DFT results

According to PET-OMat-S (machine-learned potential), TaGe2 (I4/mmm) has a unit cell volume (Z = 2) of 99.10 Å³.
According to r2SCAN, Sn2RuSc3LaSr (P4/mmm) has a conventional cell volume (Z = 2) of 428.8 Å³ and a volume per atom of 26.80 Å³.
According to PET-OMat-S (machine-learned potential), Zr2Y4C5N (Cm) has a unit cell volume (24 atoms) of 357.9 Å³.
According to rev-vdW-DF2, Sb2As2Te3 (Pm) has a cell volume V of 407.2 Å³, a number of formula units Z of 2 and a volume per atom of 29.08 Å³.
At the r2SCAN+rVV10 level, SnInLi5 (R3m) shows a cell volume V (hexagonal axes) of 378.4 Å³ and a number of formula units Z of 3.
According to PBEsol, Co4V4SiGe3 (P-43m) has a unit cell volume of 159.6 Å³, a number of formula units Z of 1 and a volume per atom of 13.30 Å³.
At the r2SCAN level, Pd2NdGe (Pnma) shows a unit cell volume (Z = 4) of 306.9 Å³.
According to BEEF-vdW, GaIn (P2_1/m) has a conventional cell volume of 97.16 Å³ and a number of formula units Z of 2.
At the r2SCAN+rVV10 level, Hg2In2Te (R-3m) shows a unit-cell volume (hexagonal axes, 15 atoms) of 420.9 Å³ and a volume per atom of 28.06 Å³.
According to GFN1-xTB (tight binding), MoWSe4 (P-6m2) has a conventional cell volume of 116.1 Å³, a number of formula units Z of 1 and a volume per atom of 19.35 Å³.
At the r2SCAN level, AuMnS2 (P2/c) (remark: doubtful: it relaxed to a cell whose proportions differ from the given one's by over 8%) shows a cell volume V of 155.3 Å³, a number of formula units Z of 2 and a volume per atom of 19.41 Å³.
According to r2SCAN, Mg2Pt4AlGa3 (C2/c) has a volume of the conventional unit cell of 666.9 Å³ and a number of formula units Z of 4.
According to HSE06, TlYbF3 (Pm-3m) has a conventional cell volume of 96.00 Å³, a number of formula units Z of 1 and a volume per atom of 19.20 Å³.
According to MACE-MPA-0 (machine-learned potential), zirconium(III) nitride (P6_3/mmc) has a unit cell volume of 49.11 Å³ and a number of formula units Z of 2.
At the PET-OMAD-S (machine-learned potential) level, NbHf4N5 (R-3m) shows a unit cell volume (hexagonal axes, 30 atoms) of 336.1 Å³.
According to GAM, scandium disilicide (Cmcm) (remark: doubtful: it relaxed to a cell whose proportions differ from the given one's by over 8%) has a unit cell volume (12 atoms) of 167.6 Å³.
At the PBEsol level, Cu3Ag2 (P4/nmm) shows a cell volume (Z = 2) of 134.8 Å³ and a volume per atom of 13.48 Å³.
At the r2SCAN level, LaSO (Cmce) shows a unit cell volume of 467.9 Å³ and a number of formula units Z of 8.
According to Stillinger-Weber (force field), Hg2Zn3SeTe4 (R3m) has a unit cell volume (hexagonal axes, 30 atoms) of 873.6 Å³.
According to r2SCAN, Mg2SiO4 (Fd-3m) has a volume of the unit cell (56 atoms) of 524.2 Å³.
According to EAM (force field), Fe2CoCu (Pmmm) has a cell volume of 46.83 Å³ and a number of formula units Z of 1.
At the PBEsol level, BeCN2 (I-42d) shows a volume of the unit cell (32 atoms) of 299.1 Å³.
At the r2SCAN level, GaAl2ZnLa (I4mm) shows a unit cell volume of 199.0 Å³ and a number of formula units Z of 2.
At the rev-vdW-DF2 level, tantalum disilicide (Cmcm) shows a conventional cell volume (12 atoms) of 181.6 Å³.